Simulation summary

Compound  Symmetry  System  Method  Result
Ti2GaN  P63/mmc  -  r²SCAN+DMFT at 600 K with a fixed double counting  minimum of the magnetic-ion character at the VBM and at the CBM (DMFT, 0 if gapless or if the gap is set by a wide band) 0.00 %
Ni8 Si2 Zn1  Immm  -  PBEsol+DMFT at 600 K with a fixed double counting  minimum of the magnetic-ion character at the VBM and at the CBM (DMFT, 0 if gapless or if the gap is set by a wide band) 0.00 %
Co2 Lu1 Tl1  Pmma  double counting: fixed, kelvin: 600  PBEsol+DMFT at 600 K with a fixed double counting  minimum of the magnetic-ion character at the VBM and at the CBM (DMFT, 0 if gapless or if the gap is set by a wide band) 0.00 %
Co1 Ru2 Ta1  P4/mmm  double counting: fixed, bands: r2scan, kelvin: 600  r²SCAN+DMFT at 600 K with a fixed double counting  minimum of the magnetic-ion character at the VBM and at the CBM (DMFT, 0 if gapless or if the gap is set by a wide band) 0.00 %
Ba1 Cu3 O6 Sr2  P6/mmm  double counting: following, kelvin: 600  r²SCAN+DMFT at 600 K  minimum of the magnetic-ion character at the VBM and at the CBM (DMFT, 0 if gapless or if the gap is set by a wide band) 0.00 %
Fe4 Ga1 Mn1  P-1  -  PBEsol+DMFT at 600 K with a fixed double counting  minimum of the magnetic-ion character at the VBM and at the CBM (DMFT, 0 if gapless or if the gap is set by a wide band) 0.00 %; mean persistent Fe moment (DMFT) 1.80 μB
Ru3 Si1 V2  P-3m1  double counting: fixed, bands: pbesol, kelvin: 600  PBEsol+DMFT at 600 K with a fixed double counting  minimum of the magnetic-ion character at the VBM and at the CBM (DMFT, 0 if gapless or if the gap is set by a wide band) 0.00 %
Cr1 W7  Im-3m  -  PBEsol+DMFT at 600 K with a fixed double counting  minimum of the magnetic-ion character at the VBM and at the CBM (DMFT, 0 if gapless or if the gap is set by a wide band) 0.00 %